DFT results

Na₂NiGe₂O₆ in Fdd2, #43
functional: r2SCAN
remark: another spin order may be lower
magnetic moment per formula unit: 2.00 μB